Within r²SCAN, HfZn2 on top of ZnO(000-1) is found to have an areal energy density of the interface of -1.74 J/m^2.
YCuPdIn in F-43m (on the lattice of YPtPdIn) was studied in WC, where its near-Fermi-level density of states (DOS, window half-width ≈ 0.2 eV) equals 0.597 states/eV per atom and its average electron speed at the Fermi level equals 5.603 10⁵ m/s.
Within r2SCAN shifted to the HSE06 gap, Li5AlO4 in Pbca is found to have a direct-transition absorption onset at α = 1 × 10⁴ cm⁻¹ of 6.78 eV, a calculated E_onset − Eg of 0.15 eV, a direct-transition absorption onset at α = 10 × 10⁴ cm⁻¹ of 7.19 eV, a direct optical absorption coefficient α at λ = 589 nm of 0.00 per μm and an ideal solar cell efficiency for a 0.5 μm thick absorber with direct absorption only of 0.0 %.
Within QSGW with the vertex, CsGaS2-mC16 is found to have a vertex-corrected QSGW band gap of 5.43 eV and a minimum vertical gap Eg,dir at the vertex-corrected QSGW level of 5.43 eV.
Within r²SCAN, In4Sb3P in Cm, monoclinic (+2% uniaxial strain along [001], other dimensions held) (remark: doubtful: differences from other cells or methods may come from unequal k-meshes, smearings or other settings) is found to have a min. optical phonon freq. at Γ (imag. as negative) of 31.79 cm⁻¹.
Within r²SCAN, Sc4IrCl4 in C2/c is found to have an occupation n_3d per Sc atom of 1.8, a band center ε_3d − EF of occupied Sc states of -2.81 eV, an occupation n_5d per Ir atom of 7.9, a band center ε_5d − EF of occupied Ir states of -3.51 eV, an occupation n_3p per Cl atom of 5.5 and a band center ε_3p − EF of occupied Cl states of -6.77 eV.
Cs2KMoBr6 in Fm-3m was studied in optPBE-vdW, where its bulk modulus equals 18 GPa.
Within WC, L12 FeCu3 in Pm-3m (remark: not the ground state) is found to have a ΔHf of 0.23 eV per atom.
Y3In in P63/mmc, hexagonal was studied in r²SCAN, where its average volume per atom equals 29.2 Å^3/atom.
A sheet of Bi5SbSe3Te6 in Cm (1 layer) was studied in r2SCAN+D3(BJ), where its cleavage energy equals 0.30 J/m^2.
Within vdW-DF, CuO (copper(II) oxide) in P42/mmc, tetragonal (on the lattice of AgO) is found to have a min. optical phonon freq. at Γ (imag. as negative) of 107.6 cm⁻¹.
Within r²SCAN, Na3Dy3PaS8 in R-3m (remark: 4f levels left out) is found to have an energy above the convex hull of 20 meV atom⁻¹, a calculated density of 4.73 g cm⁻³, a net non-4f magnetic moment of 1 μB per formula unit and an energy of formation including the spin-orbit interaction of -2.069 eV per atom.